r2SCAN gives Sr7Ge3N2 [Cmmm, #65] an energy above hull of 55 meV/atom, a cohesive energy of 3.47 eV/atom, a states at Fermi level of 0.21 per eV per atom, an unenhanced Sommerfeld coefficient of 6.0 mJ/(mol K²) and a density of 4.38 g/cm³. r2SCAN+rVV10 gives silver palladium telluride (AgPdTe4) [P2/m, #10] an energy above hull of 27 meV/atom, a cohesive energy of 3.11 eV/atom, a states at Fermi level of 0.47 per eV per atom, an unenhanced Sommerfeld coefficient of 6.60 mJ/(mol K²), a density of 7.84 g/cm³ and a formation energy with spin-orbit coupling of -0.165 eV/atom. PBEsol+DMFT at 600 K with a fixed double counting, paramagnetic gives tetragonal diiron boride [I4/mcm, #140] (double counting: fixed, bands: pbesol, kelvin: 600) a paramagnet's gap by DMFT of 0.0 eV, a mass enhancement by DMFT of 2.52, an electronic heat capacity coefficient γ by DMFT, per formula unit of 45.8 mJ/(mol K²), a paramagnet's largest lasting local moment along one axis by DMFT of 1.09 μB and a largest instantaneous local moment along one axis by DMFT of 2.03 μB. In the lab, Fe2B (I4/mcm) shows a band gap of 0 eV (a metal, no gap) and a Sommerfeld coefficient of 10.641 mJ/(mol K²). PBEsol+DMFT predicts that nickel zinc arsenide (NiZnAs) [F-43m, #216] has an electronic heat capacity coefficient γ of 3.282 mJ/(mol K²). r2SCAN gives chromium tin selenide (Cr5SnSe8) [Cm, #8] an isochoric heat capacity (50 K) of 106 J/(mol K), an isochoric heat capacity (100 K) of 225 J/(mol K), an isochoric heat capacity (200 K) of 308 J/(mol K), an isochoric heat capacity (298 K) of 329 J/(mol K), an isochoric heat capacity (600 K) of 344 J/(mol K) and an isochoric heat capacity (1000 K) of 347 J/(mol K). PBEsol+DMFT gives titanium zinc gallium germanide (Ti3ZnGa3Ge2) [P-62m, #189] an electronic heat capacity coefficient γ of 14.616 mJ/(mol K²). r2SCAN gives Mn2CoSn [Imm2] a vibrational entropy (50 K) of 11.6 J/(mol K), a vibrational entropy (100 K) of 43.6 J/(mol K), a vibrational entropy (200 K) of 98.0 J/(mol K), a vibrational entropy (298 K) of 134.8 J/(mol K), a vibrational entropy (600 K) of 202.4 J/(mol K) and a vibrational entropy (1000 K) of 253.2 J/(mol K). r2SCAN predicts that La2AgAu4Zn3 intermetallic [P-4m2, #115] has an energy above hull of 45 meV/atom, a cohesive energy of 3.44 eV/atom, a states at Fermi level of 0.58 per eV per atom, an unenhanced Sommerfeld coefficient of 13.6 mJ/(mol K²), a density of 10.78 g/cm³ and a formation energy with spin-orbit coupling of -0.575 eV/atom. r2SCAN+rVV10 predicts that Ba2SiTe2S2 [P21/m] has an isochoric heat capacity (50 K) of 74.9 J/(mol K), an isochoric heat capacity (100 K) of 118.3 J/(mol K), an isochoric heat capacity (200 K) of 149.8 J/(mol K), an isochoric heat capacity (298 K) of 161.7 J/(mol K), an isochoric heat capacity (600 K) of 170.8 J/(mol K) and an isochoric heat capacity (1000 K) of 172.9 J/(mol K). r2SCAN, harmonic, at constant volume gives Hf2GeN [P63/mmc] a harmonic heat capacity at 298 K by r2SCAN of 87.6 J/(mol K). r2SCAN gives MnZn6Ga intermetallic [Amm2, #38] an energy above hull of 57 meV/atom, a cohesive energy of 1.87 eV/atom, a states at Fermi level of 0.31 per eV per atom, an unenhanced Sommerfeld coefficient of 5.76 mJ/(mol K²) and a density of 7.42 g/cm³. r2SCAN gives hafnium tantalum nitride (HfTaN) [P4/nmm, #129] an energy above hull of 48 meV/atom, a cohesive energy of 7.60 eV/atom, a states at Fermi level of 0.44 per eV per atom, an unenhanced Sommerfeld coefficient of 3.15 mJ/(mol K²), a density of 14.69 g/cm³ and a formation energy with spin-orbit coupling of -1.233 eV/atom. r2SCAN gives holmium cobalt boride (HoCo3B2) [P6/mmm, #191] a vibrational entropy (50 K) of 7.2 J/(mol K), a vibrational entropy (100 K) of 32.4 J/(mol K), a vibrational entropy (200 K) of 86.4 J/(mol K), a vibrational entropy (298 K) of 130.8 J/(mol K), a vibrational entropy (600 K) of 223.8 J/(mol K) and a vibrational entropy (1000 K) of 297.6 J/(mol K). r2SCAN gives Sr2Cu3O4Cl2 [I4/mmm, #139] an isochoric heat capacity (50 K) of 60 J/(mol K), an isochoric heat capacity (100 K) of 138 J/(mol K), an isochoric heat capacity (200 K) of 207 J/(mol K), an isochoric heat capacity (298 K) of 236 J/(mol K), an isochoric heat capacity (600 K) of 263 J/(mol K) and an isochoric heat capacity (1000 K) of 271 J/(mol K). PBEsol+DMFT predicts that Ti2Cu3Al intermetallic [Cmmm, #65] has an electronic heat capacity coefficient γ of 22.644 mJ/(mol K²). r2SCAN predicts that Ta3Ni4Si4 [Immm] has an energy above hull of 73 meV/atom, a cohesive energy of 6.16 eV/atom, a states at Fermi level of 0.73 per eV per atom, an unenhanced Sommerfeld coefficient of 18.9 mJ/(mol K²), a density of 10.34 g/cm³ and a formation energy with spin-orbit coupling of -0.597 eV/atom. r2SCAN+DMFT at 600 K with a fixed double counting gives LiV2N3 [P63/mcm] (double counting: fixed, bands: r2scan, kelvin: 600) a magnetic ions' share of the states at the poorer edge of the gap by DMFT, taken as 0 if there is no gap or a wide band sets it of 0.00 % and an electronic heat capacity coefficient by DMFT of 11.94 mJ/(mol K²). r2SCAN+rVV10 predicts that non-crystalline Se-S-In (31 at.% S and 8 at.% In, balance Se) (remark: a learned potential made the glass) has a vibrational entropy at 300 K of 4.92 k_B per atom and a zero-point energy of 29.4 meV/atom. r2SCAN gives Sc3Ir2PdAl3 intermetallic [P-62m, #189] an energy above hull of 81 meV/atom, a cohesive energy of 5.52 eV/atom, a states at Fermi level of 0.60 per eV per atom, an unenhanced Sommerfeld coefficient of 12.78 mJ/(mol K²), a density of 7.59 g/cm³ and a formation energy with spin-orbit coupling of -0.939 eV/atom. r2SCAN gives Cr3Fe intermetallic [P2/m, #10] an energy above hull of 199 meV/atom, a cohesive energy of 3.58 eV/atom, a states at Fermi level of 0.11 per eV per atom, an unenhanced Sommerfeld coefficient of 1.04 mJ/(mol K²) and a density of 7.14 g/cm³. r2SCAN predicts that LaAg2F6 [C2/m] has an energy above hull of 107 meV/atom, a cohesive energy of 4.26 eV/atom, a states at Fermi level of 0.39 per eV per atom, an unenhanced Sommerfeld coefficient of 8.37 mJ/(mol K²) and a density of 4.98 g/cm³. r2SCAN gives non-crystalline W-P-Si (24 at.% P and 21 at.% Si, balance W) (remark: a learned potential made the glass) a vibrational entropy at 300 K of 3.57 k_B per atom and a zero-point energy of 41.1 meV/atom. PBEsol+DMFT gives strontium cobalt nitride (SrCoN2) [Cmce, #64] an electronic heat capacity coefficient γ of 5.668 mJ/(mol K²). r2SCAN predicts that calcium thallium lead nitride (Ca7Tl2PbN2) [Cmmm, #65] has an energy above hull of 0.0 meV/atom, a cohesive energy of 3.44 eV/atom, a states at Fermi level of 0.39 per eV per atom, an unenhanced Sommerfeld coefficient of 11.2 mJ/(mol K²), a density of 5.23 g/cm³ and a formation energy with spin-orbit coupling of -0.868 eV/atom. r2SCAN+U gives MgMnB2O5 [P-1, #2] an isochoric heat capacity (50 K) of 14.4 J/(mol K), an isochoric heat capacity (100 K) of 51.3 J/(mol K), an isochoric heat capacity (200 K) of 108.0 J/(mol K), an isochoric heat capacity (298 K) of 140.4 J/(mol K), an isochoric heat capacity (600 K) of 189.0 J/(mol K) and an isochoric heat capacity (1000 K) of 208.8 J/(mol K). PET-MAD, harmonic, on a structure that the potential relaxed and DFT didn't predicts that gallium ruthenium oxide (Ga5RuO4) [C2/m, #12] has a ratio of the lowest phonon gap's upper edge to its lower (1 if there is no gap) by a learned potential of 1, a zero-point energy by a learned potential of 57.7 meV per atom and a vibrational entropy at 298 K by a learned potential of 225 J/(mol K). r2SCAN gives defect pyrochlore PbTcO3 a vibrational entropy (50 K) of 18.5 J/(mol K), a vibrational entropy (100 K) of 43.0 J/(mol K), a vibrational entropy (200 K) of 89.0 J/(mol K), a vibrational entropy (298 K) of 126.0 J/(mol K), a vibrational entropy (600 K) of 203.5 J/(mol K) and a vibrational entropy (1000 K) of 265.0 J/(mol K). r2SCAN, harmonic, at constant volume predicts that PrNiSbO6 [P312, #149] (element: Ni) has a harmonic heat capacity at 298 K by r2SCAN of 163.8 J/(mol K). PBEsol+DMFT predicts that B19 MoIr (remark: doubtful: differences from other cells or methods may come from unequal k-meshes, smearings or other settings) has an electronic heat capacity coefficient γ of 3.374 mJ/(mol K²). r2SCAN predicts that Nb2Co2Ga intermetallic [P4/mbm, #127] has an energy above hull of 126 meV/atom, a cohesive energy of 5.20 eV/atom, a states at Fermi level of 0.43 per eV per atom, an unenhanced Sommerfeld coefficient of 5.05 mJ/(mol K²) and a density of 8.60 g/cm³. r2SCAN predicts that K2SbB3O8 [P21/c] has an isochoric heat capacity (50 K) of 39 J/(mol K), an isochoric heat capacity (100 K) of 95 J/(mol K), an isochoric heat capacity (200 K) of 169 J/(mol K), an isochoric heat capacity (298 K) of 218 J/(mol K), an isochoric heat capacity (600 K) of 295 J/(mol K) and an isochoric heat capacity (1000 K) of 326 J/(mol K). PBEsol+DMFT gives PrNiSi2 [Amm2] an electronic heat capacity coefficient γ of 5.968 mJ/(mol K²).